r²SCAN gives Rh4AgZn5 (P4/mmm, tetragonal) an interband ε2 (0.5 eV) of 44, an interband ε2 (0.75 eV) of 27, an interband ε2 (1 eV) of 23, an interband ε2 (1.25 eV) of 19, an interband ε2 (1.5 eV) of 17 and an interband ε2 (2 eV) of 17.
PBEsol gives A15 Nb3Ir (+0.5% uniaxial strain along [111]) a density of states within about 0.2 eV of the Fermi level of 0.676 states/eV per atom, an energy relative to the unstrained cell of 0.276 meV/atom and a uniaxial stress, positive in tension of 1.134 GPa.